Simulation summary

Ti<sub>2</sub>NbAs<sub>2</sub> (P4/mbm) / r²SCAN / modulus of elasticity in shear: 65.7 GPa / elastic modulus (E): 173 GPa / Poisson ratio: 0.31 / D<sub>calc</sub>: 6.91 g/cm³ / bulk modulus: 153 GPa / Ranganathan–Ostoja-Starzewski anisotropy index: 1.0